DFT results

r²SCAN+rVV10 predicts that ZrSeTe (#11) (P = 8 GPa) has a density of states within about 0.2 eV of the Fermi level of 0.220 states/eV per atom.
vdW-DF-cx gives B2 RuAl a density of states within about 0.2 eV of the Fermi level of 0.784 states/eV per atom, a mean Fermi velocity of 5.631 10⁵ m/s, a Drude plasma energy (mean over directions) of 7.845 eV and a resistivity times mean free path, ρλ (mean over directions) of 5.545 10⁻¹⁶ Ω m².
OFR2 predicts that Zr3W2AlC2 (#156) has a density of states within about 0.2 eV of the Fermi level of 0.736 states/eV per atom.
GAM gives Cd5Li4 (#139) (remark: doubtful) a density of states within about 0.2 eV of the Fermi level of 0.306 states/eV per atom.
DFT-PBEsol predicts that ScPtPdIn (#216) ((111) plane strained biaxially by -2.4%) has a density of states within about 0.2 eV of the Fermi level of 0.464 states/eV per atom, a mean Fermi velocity of 6.641 10⁵ m/s, an energy relative to the unstrained cell of 17.43 meV/atom and a mean in-plane stress, positive in tension of -6.897 GPa.
DFT-PBEsol gives a (10-11)-oriented surface of Nb2Co3Zn2 (#166) (thickness t = 10.7 Å) a density of states within about 0.2 eV of the Fermi level of 0.575 states/eV per atom and a largest spin moment on one atom of 0.000 μB.
DFT-r2SCAN predicts that Ba2ZnGa (#44) (remark: doubtful) has a density of states within about 0.2 eV of the Fermi level of 0.688 states/eV per atom.
DFT-HSE06 predicts that YCd4 (#11) (fixed YGa4 cell) (remark: doubtful: a control may not isolate what it is meant to, or may not be quite as described) has a density of states within about 0.2 eV of the Fermi level of 0.517 states/eV per atom.
vdW-DF-C09 predicts that CaLaIrCu (#38) has a density of states within about 0.2 eV of the Fermi level of 0.560 states/eV per atom and a mean Fermi velocity of 4.139 10⁵ m/s.
r²SCAN+rVV10 predicts that La4NiPt3Sn2 (#8) ((010) plane strained biaxially by +1%) has a density of states within about 0.2 eV of the Fermi level of 0.637 states/eV per atom.
LDA+SOC predicts that Sr2ZrPt3Sb4 (#115) ((001) plane strained biaxially by +1.2%) has a density of states within about 0.2 eV of the Fermi level of 0.433 states/eV per atom, an energy relative to the unstrained cell of 1.880 meV/atom and a mean in-plane stress, positive in tension of 1.145 GPa.
r²SCAN-L gives VSe (P63/mmc) (remark: not the ground state) a density of states within about 0.2 eV of the Fermi level of 0.346 states/eV per atom, a mean Fermi velocity of 3.013 10⁵ m/s, a spin polarisation near the Fermi level of 3.02 % and a largest spin moment on one atom of 2.512 μB.